According to DFT-r2SCAN, rhombohedral Sr₂NiNbO₆ in R3̄, No. 148 has a cell volume (hexagonal axes, Z = 3) of 359.1 Å³ and a volume per atom of 11.97 Å³.
According to MS2, tetragonal Y₃In in P4/mmm, No. 123 has a cell volume of 119.0 Å³, a number of formula units Z of 1 and a volume per atom of 29.76 Å³.
At the r²SCAN+rVV10 level, orthorhombic Tl₂Te₂Br in Immm, No. 71 shows a cell volume of 337.5 Å³ and a number of atoms in the cell of 10.
According to DFT-PBEsol, orthorhombic Tm₃Fe₂Ge₃ in Cmcm, No. 63 has a cell volume (32 atoms) of 569.9 Å³.